Computed values

According to DFT (r2SCAN), Y5NiPb3 in P63/mcm has a unit-cell volume (18 atoms) of 486.4 Å³.